DFT results

* YZnAsS (R-3m), on the lattice of YZnPS: PET-OMAD-S+D3(BJ) (machine-learned potential) wavenumber of the lowest-lying optical phonon at the Brillouin zone centre (negative if imaginary) 46.79 cm⁻¹
* HfNbSi2C4 (P3m1): HSE wavenumber of the lowest-lying optical phonon at the Brillouin zone centre (negative if imaginary) 61.14 cm⁻¹
* CdInPSe (R3m): r2SCAN+rVV10 calculated band-gap energy 0.96 eV
* Ga0.5Mn0.5Ni (Pm-3m), random alloy: r²SCAN (remark: The cell didn't keep the structure that is given, since it was strained by 7%, so its values are those of a distorted form) heat of mixing -13.2 meV per atom, interaction parameter of mixing Ω_mix -0.106 eV per shared site, net spin magnetic moment per atom 1.22 μB/atom, theoretical density 8.29 g/cm³, (V − V_Vegard)/V_Vegard 0.2 %
* Cs2YP2S7 (C2): r2SCAN+rVV10 shifted to the HSE06 gap static refractive index n(0) 2.15, electronic contribution to the dielectric constant 4.63, index of refraction at 589 nm 2.23, long-wavelength birefringence 0.110, Δn(589 nm) 0.130, Abbe number V_d 19
* NiAs-type magnesium telluride (P63/mmc), Li at the Mg position (Li_Mg): a hydrogen-like model (on r2SCAN+rVV10's band mass) (remark: a hydrogen-like estimate) acceptor level position above E_v 0.02 eV, deepest defect transition level, from the nearer of the VBM and CBM 0.02 eV
* (001)-oriented Cu2Al2Te3S surface (C2): r2SCAN+rVV10 surface energy 0.57 J m⁻²
* Cu2HgO (I41/amd): r2SCAN shifted to the HSE06 gap calculated optical absorption onset relative to E_g 0.03 eV, direct optical absorption onset E_onset at 10 μm⁻¹ 2.32 eV, α at 589 nm (direct transitions only) 9.8 per μm, photovoltaic efficiency limit of a 0.5 μm film from direct optical transitions 28.8 %